Calculated properties

r2SCAN meta-GGA gives NSbZr₆ (space group R-3, rhombohedral) an electrons per atom (filled shells, N 2p) of 4.1 and a band centre from the Fermi level (filled shells, N 2p) of -5.24 eV.

r2SCAN meta-GGA gives AgGe2BO6 (space group C2/c) an electrons per atom (filled shells, B 2p) of 1.0, a band centre from the valence band top (filled shells, B 2p) of -6.44 eV, an electrons per atom (filled shells, O 2p) of 5.0 and a band centre from the valence band top (filled shells, O 2p) of -3.97 eV.

r2SCAN meta-GGA gives Ca5V3O12(O2) (space group P63/m) an electrons per atom (filled shells, V 3d) of 3.0, a band centre from the Fermi level (filled shells, V 3d) of -4.46 eV, an electrons per atom (filled shells, O 2p) of 4.9 and a band centre from the Fermi level (filled shells, O 2p) of -3.44 eV.

r2SCAN meta-GGA predicts that Li2Ba3Si2 (space group Pbcm) has an electrons per atom (filled shells, Ba 5p) of 6.0, a band centre from the valence band top (filled shells, Ba 5p) of -13.94 eV, an electrons per atom (filled shells, Si 3p) of 4.3 and a band centre from the valence band top (filled shells, Si 3p) of -0.95 eV.